Calculations on double perovskite Sr2MgWO6 (space group I4/m, no. 87) (gap: HSE06, wavelength: 589, thickness: 500) with r²SCAN with independent particles and HSE06's gap yield a variation of the optical absorption onset with polarisation of 0.01 eV, an α(589 nm) of 0.00 per μm, a maximum theoretical power conversion efficiency (PCE) of a solar absorber layer 500 nm thick of 0.0 %, an independent-particle electronic dielectric constant of 4.17 and an Abbe number of 26.5.
Calculations on MgSiF6 (space group R-3, no. 148) (gap: HSE06, wavelength: 157, thickness: 500) with r²SCAN with independent particles and HSE06's gap yield a variation of the optical absorption onset with polarisation of 0.01 eV, an α(157 nm) of 0.00 per μm, a maximum theoretical power conversion efficiency (PCE) of a solar absorber layer 500 nm thick of 0.0 %, an independent-particle electronic dielectric constant of 1.85 and an Abbe number of 156.2.
Calculations on ordered GeSe0.5S0.5 (space group P2_1/m, no. 11) with r²SCAN+D4 with independent particles and HSE06's gap yield a variation of the optical absorption onset with polarisation of 0.70 eV, a maximum theoretical power conversion efficiency (PCE) of a solar absorber layer 500 nm thick of 23.6 %, an independent-particle electronic dielectric constant of 11.10 and an α(589 nm) of 2.60 per μm.
Calculations on BiAl(BO3)2 (space group C2, no. 5) (gap: HSE06, wavelength: 589, thickness: 500) with r²SCAN with independent particles and HSE06's gap yield a variation of the optical absorption onset with polarisation of 0.20 eV, an α(589 nm) of 0.00 per μm, a maximum theoretical power conversion efficiency (PCE) of a solar absorber layer 500 nm thick of 0.0 %, an independent-particle electronic dielectric constant of 2.83 and an Abbe number of 40.3.
With r²SCAN+U with independent particles and HSE06's gap, we obtain for HfV2O6 (space group Pbcn, no. 60) (gap: HSE06, wavelength: 589, thickness: 500) a variation of the optical absorption onset with polarisation of 0.30 eV, an α(589 nm) of 0.00 per μm, a maximum theoretical power conversion efficiency (PCE) of a solar absorber layer 500 nm thick of 15.2 % and an independent-particle electronic dielectric constant of 5.87.
With r²SCAN+U with independent particles and HSE06's gap, we obtain for V4O5(PO4)2 (space group P1, no. 1) (gap: HSE06, wavelength: 365, thickness: 500) a variation of the optical absorption onset with polarisation of 0.08 eV, an α(365 nm) of 9.36 per μm, a maximum theoretical power conversion efficiency (PCE) of a solar absorber layer 500 nm thick of 7.9 % and an independent-particle electronic dielectric constant of 4.67.